Simulation summary

Calculations on Mg₆PdAg₅ [P2/m] with r2SCAN meta-GGA yield a unit cell volume (Z = 1) of 211.6 Å³. With r2SCAN meta-GGA, we obtain for AgAl₃As₂Se₂ [P-4m2] a volume of the conventional unit cell (8 atoms) of 190.3 Å³ and a volume per atom of 23.79 Å³. Calculations on ordered BaZn₀.₅Cd₀.₅ [P4/mmm] with HSE06 hybrid DFT yield a unit cell volume (4 atoms) of 149.0 Å³. Calculations on Au2PbSb [P4/mmm] with rSCAN yield a volume of the conventional unit cell of 97.82 Å³, a number of formula units Z of 1 and a volume per atom of 24.45 Å³.